Simulation summary

formula  symmetry  lab value  theory  resistivity ρ at 300 K [μΩ-cm]
Ru3ScC  Pm-3m, #221  -  DFT-r2SCAN  14
Nb2Ti2C3  C2/m, #12  -  DFT-r2SCAN  28
Ti2ScN3  Immm, #71  -  DFT-r2SCAN  19
AlCu  Cmcm, #63  AlCu (C2/m): resistivity 11.4 μΩ cm  DFT-r2SCAN  5